DFT results

1. indium(101) on a potassium bromide (001) substrate: r²SCAN+rVV10 (remark: this method failed a lab check: a work of adhesion's change between two substrates) ideal work of separation 0.28 J/m2, work of adhesion W_ad (at most 2γ_metal) 0.28 J/m2, θ_c 118 deg